Simulation summary

When Ag₂SI₄ (I4/m) is calculated with r2SCAN meta-GGA, the unit cell volume (14 atoms) is 487.3 Å³.
We ran HSE06 hybrid DFT on Au₂RbPSe₄ (I222) and found that its volume of the conventional unit cell (Z = 2) is 494.7 Å³ and its volume per atom is 30.92 Å³.
When AlHf₂Si₂ (Immm) is calculated with r2SCAN+rVV10+SOC, the unit-cell volume is 164.6 Å³, the number of atoms in the cell is 10 and the volume per atom is 16.46 Å³.
When ordered PdTe₁.₂₅Se₀.₇₅ (R3) is calculated with PET-OMAD-S (machine-learned potential), the cell volume V (hexagonal axes, 36 atoms) is 795.6 Å³.
We ran DFT (PBEsol) on CuW₄MoTa₆ (Imm2) and found that its cell volume V is 390.0 Å³ and its number of atoms in the cell is 24.
When NdSb (I4/mmm) is calculated with SevenNet-0 (machine-learned potential), the volume of the conventional unit cell is 131.7 Å³, the number of formula units Z is 2 and the volume per atom is 32.91 Å³.
When RuRb₂I₆ (Fm-3m) is calculated with DFT (PBEsol), the cell volume V (Z = 4) is 1335 Å³.
We ran DFT (PBEsol) on Sc3In3AlN7 (R3m) and found that its unit cell volume (hexagonal axes) is 476.7 Å³ and its number of formula units Z is 3.